compound  space group  theory  result
B1 niobium monocarbide  -  optB88-vdW  cell volume V (Z = 4) 91.09 Å³
FeRh3O8 (iron rhodium oxide)  Immm  DFT-r2SCAN  cell volume V (Z = 2) 239.3 Å³; volume per atom 9.970 Å³
intermetallic Mo7Co6  R-3m  EAM (force field)  cell volume V (hexagonal axes, 39 atoms) 549.9 Å³
Cd4S2SeTe  I-42m  Stillinger-Weber (force field)  cell volume V 442.6 Å³; number of formula units Z 2